Cr3W2B4 (P21/c) was studied in r2SCAN, where its NN B–B separation equals 1.83 Å, its minimum Cr–B interatomic distance equals 2.12 Å and its minimum W–B interatomic distance equals 2.29 Å. NaFe2Mo2O8(OH)·H2O (Cm) was studied in r2SCAN+U, where its hydrogen 1s occupation number per atom equals 0.3 and its VBM-referenced center of mass of the occupied H 1s partial DOS equals -8.40 eV. AgInSnS4 (Imma) was studied in DD-r2SCANH with spin-orbit coupling, where its energy by which the lowest direct gap exceeds the band gap with the DD-r2SCANH functional equals 0.11 eV. Within r2SCAN, OsKF8 (P4/nmm) is found to have a mean Bader charge on potassium atoms of 0.94 e, a mean Bader charge on osmium atoms of 3.24 e and a mean Bader charge on fluorine atoms of -0.52 e. Within r2SCAN, CuDyPbSe3 (Pnma) is found to have a minimum Cu–Se interatomic distance of 2.42 Å, a minimum Dy–Se interatomic distance of 2.83 Å and a minimum Pb–Se interatomic distance of 3.13 Å. Within rMS-RPBEl, Ti2Si2MoC5 (P3m1) is found to have a density of states within about 0.4 eV of the Fermi energy of 0.313 states/eV per atom. Within r2SCAN, RhMo5V6 (Immm) is found to have a cell volume per atom of 14.1 A^3/atom. SrSc2O4 (Pnma) was studied in r2SCAN, where its one-dimensional rms displacement of Sr atoms at 298 K equals 0.069 Å, its one-dimensional rms displacement of Sc atoms at 298 K equals 0.063 Å and its one-dimensional rms displacement of O atoms at 298 K equals 0.072 Å. Al6Ag (R-3m) was studied in r2SCAN, where its Ag 4d PDOS at EF (states/eV/Ag atom) equals 0.047 and its Al 3p PDOS at EF (states/eV/Al atom) equals 0.23. La2Mo2C3 (C2/m) was studied in r2SCAN, where its ΔEf equals -0.27 eV per atom. Within r2SCAN, GaGeO3 (P-31m) is found to have a Δa/a (%) per 1% ΔV/V of 0.25 and a Δc/c (%) per 1% ΔV/V of 0.50. TiH2P2O8 (P21/c) was studied in r2SCAN+rVV10, where its single-crystal elastic constant C11 equals 134 GPa, its single-crystal elastic constant C12 equals 10.9 GPa, its single-crystal elastic constant C13 equals 12.9 GPa, its single-crystal elastic constant C22 equals 168 GPa, its single-crystal elastic constant C23 equals 8.7 GPa and its single-crystal elastic constant C33 equals 62.5 GPa. GaTlF6 (R-3) (+3% biaxial strain in the (0001) plane, other dimensions held) was studied in r2SCAN, where its electron effective mass equals 0.57 m_e. SrGa2Sb2O7 (R32) was studied in DD-r2SCANH with spin-orbit coupling, where its computed energy band gap equals 5.55 eV. Er2BiTe (R-3m) (at 4.5 GPa) was studied in r2SCAN, where its magnetization M equals 1.35 μB per atom. Sn4Rb2TeCl8 (P-1) was studied in HSEsol, where its computed energy band gap equals 2.77 eV. Within r2SCAN+rVV10, RuMoNb6 (R-3m) is found to have a mass per unit volume of 9.29 g cm⁻³, a decomposition energy (negative if stable) of 17 meV/atom, a cohesive energy of 6.78 eV per atom and a total density of states (TDOS) at EF of 0.74 per eV per atom. A silicon vacancy defect in okayamalite (Ca2SiB2O7) was studied in HSE06 (remark: further charges may be stable), where its (0/-) acceptor level above the valence band equals 2.30 eV and its (0/-) acceptor level below the conduction band equals 5.43 eV. Li2VC2O6 (P21/c) was studied in r2SCAN+U, where its electron effective mass equals 3.70 m_e. CrNiK2Se4 (Fddd) was studied in r2SCAN+rVV10, where its potassium 3p occupation number per atom equals 6.0, its occupied K 3p band centre relative to EF equals -14.01 eV, its nickel 3d occupation number per atom equals 8.7, its occupied Ni 3d band centre relative to EF equals -2.18 eV, its chromium 3d occupation number per atom equals 5.0 and its occupied Cr 3d band centre relative to EF equals -2.51 eV. HgAuCsTe2 (Cmme) was studied in PBEsol (remark: doubtful), where its ε∞ (isotropic average) equals 8.011 and its zero-frequency electronic refractive index (directional average) equals 2.830. Within PBEsol+DMFT, the (0001) surface of ScPd2In2 (P-3m1) (16.4 Å film) is found to have a computed energy band gap of 0.00 eV. Within r2SCAN, the a-Hf0.5In0.5O1.5N0.17/4H-SiC insulator-semiconductor interface (remark: a learned potential made the glass) is found to have a ρ (insulator) of 7.839 g cm⁻³ and an electronic contribution to the insulator's dielectric constant of 4.415. Within r2SCAN, Mg2CuSn (P21/m) is found to have a resistivity–mean free path product along the worst axis of 30.1 ×10⁻¹⁶ Ω m².